Computed values

Na2TlMnF8 (space group C2/m) by r2SCAN+U => electron density of states mass 2.5 m_e, effective density of conduction states at 300 K 9.7e+19 per cm³, distance to the next conduction band of its spin 0.57 eV, distance to the conduction bottom of the other spin 0.28 eV, hole mass 8.0 m_e, hole density of states mass 13 m_e
orthorhombic CrVO4 (space group Cmcm), temperature: 300 by Boltzmann equation in the hybrid HSE06 => mean width of the phonons, as a share of their frequency, at 300 K by the Boltzmann equation in HSE06 0.66 %, share of the lattice thermal conductivity that is tunnelling between modes at 300 K by the Boltzmann equation in HSE06 0.85 %
CsBa$_2$Zn$_2$F$_9$ (space group R3m, no. 160) by DFT-r2SCAN => computed least direct gap 5.81 eV
La$_2$CoAu (space group Amm2, no. 38) by DFT-r2SCAN => states at the Fermi level 0.63 per eV per atom